DFT results

Ni3Zn [P4/mmm] | SCAN+rVV10 | density of states within about 0.2 eV of the Fermi level: 0.848 states/eV per atom | mean Fermi velocity: 3.237 10⁵ m/s | spin polarisation near the Fermi level: -61.43 % | largest spin moment on one atom: 0.832 μB